At the r2SCAN level, trigonal AlGaLa2Pd4 (space group P-3m1) shows a cell volume of 165.7 Å³ and a number of atoms in the cell of 8.
At the HSE06 level, tetragonal Ga3GeIr4 (space group P4/mmm) shows a volume of the conventional unit cell (8 atoms) of 111.7 Å³.
At the PBEsol level, orthorhombic Cu2FeS4Sn (space group Fmm2) shows a conventional cell volume of 608.6 Å³ and a number of atoms in the cell of 32.
According to PBEsol, monoclinic Ge2NiPd2V (space group P21/m) has a unit cell volume of 165.5 Å³ and a number of formula units Z of 2.
At the r2SCAN+rVV10 level, trigonal Li13Sn5 (space group P-3m1) shows a unit cell volume (Z = 1) of 320.4 Å³ and a volume per atom of 17.80 Å³.
According to r2SCAN, cubic AlRhRuZr (space group F-43m) has a unit-cell volume of 246.2 Å³ and a number of atoms in the cell of 16.
According to PET-OMat-S (machine-learned potential), trigonal LiNiSSe (space group P3m1) has a unit-cell volume of 62.49 Å³, a number of formula units Z of 1 and a volume per atom of 15.62 Å³.
At the r2SCAN level, Ca2ScAl2Se6 (space group C2) shows a volume of the unit cell (22 atoms) of 522.4 Å³.
At the HSE06 level, orthorhombic CuO2Pb (space group Imma) shows a volume of the unit cell (Z = 4) of 229.0 Å³.
According to vdW-DF3-opt2, SrNb2Au2 (space group I4/mmm) has a volume of the conventional unit cell (10 atoms) of 218.4 Å³.
At the r2SCAN level, rhombohedral O3PbSn (space group R3m) (remark: doubtful: two programs disagree under PBEsol) shows a cell volume V (hexagonal axes, Z = 3) of 207.3 Å³.
At the r2SCAN+rVV10 level, tetragonal ILaSn (space group I4/mmm) shows a volume of the conventional unit cell of 385.8 Å³ and a number of formula units Z of 4.
At the r2SCAN+rVV10+SOC level, rhombohedral AgAl4CaGe2 (space group R-3m) shows a cell volume (hexagonal axes) of 484.7 Å³, a number of atoms in the cell of 24 and a volume per atom of 20.19 Å³.
At the PBEsol level, CoO2Pd delafossite shows a unit cell volume (hexagonal axes) of 120.9 Å³ and a number of formula units Z of 3.
According to EAM (force field), cubic Ta (space group Im-3m) has a unit cell volume of 36.02 Å³ and a number of atoms in the cell of 2.
At the PBEsol level, monoclinic CaMg2Ni3Tb2 (space group Cm) shows a cell volume of 320.6 Å³ and a number of atoms in the cell of 16.
According to PW91, rhombohedral Al2PSb (space group R3m) has a volume of the conventional unit cell (hexagonal axes) of 303.1 Å³ and a number of formula units Z of 3.
According to HSE06, orthorhombic ClFGeS (space group Pna21) has a unit-cell volume of 529.0 Å³ and a number of formula units Z of 4.
According to r2SCAN, rhombohedral BaSSeSr (space group R3m) has a cell volume (hexagonal axes) of 383.8 Å³ and a number of atoms in the cell of 12.
According to r2SCAN+D4, cubic Ga2Mg6N (space group Fm-3m) has a conventional cell volume (Z = 4) of 625.4 Å³.
According to PBE, hexagonal CoGe (space group P6/mmm) has a unit-cell volume of 83.46 Å³ and a number of atoms in the cell of 6.
At the PBEsol level, V4NiGa (space group Cmmm) shows a cell volume of 150.8 Å³ and a number of formula units Z of 2.
According to PBEsol, rhombohedral BBe2F2KO3 (space group R-3c) has a unit-cell volume (hexagonal axes) of 640.1 Å³, a number of atoms in the cell of 54 and a volume per atom of 11.85 Å³.
According to r2SCAN+U, monoclinic CaO12Sr3V4 (space group Cm) has a conventional cell volume of 905.6 Å³ and a number of atoms in the cell of 80.
At the r2SCAN+rVV10 level, triclinic Cl2PtTe (space group P-1) shows a conventional cell volume of 196.1 Å³ and a number of formula units Z of 2.
According to r2SCAN, hexagonal Hf3In3Zr (space group P63/m) has a volume of the conventional unit cell (14 atoms) of 307.7 Å³.
According to r2SCAN, triclinic Mg3O9Ru2 (space group P-1) has a cell volume V of 318.6 Å³ and a number of formula units Z of 2.
According to vdW-DF-cx, B2 AuY has a cell volume of 44.92 Å³ and a number of formula units Z of 1.
According to PBEsol, AlGaAs2 (space group Ima2) has a cell volume of 730.1 Å³, a number of atoms in the cell of 32 and a volume per atom of 22.82 Å³.
According to MS0, WSiGe (space group P3212) has a volume of the conventional unit cell (Z = 3) of 126.3 Å³.
At the r2SCAN level, Mg2MnRuN4 (space group P2/m) shows a unit-cell volume (8 atoms) of 75.92 Å³ and a volume per atom of 9.490 Å³.
At the TM level, Sr2CuPdCl8 (space group Fmmm) (remark: not the ground state) shows a unit cell volume of 1186 Å³ and a number of atoms in the cell of 48.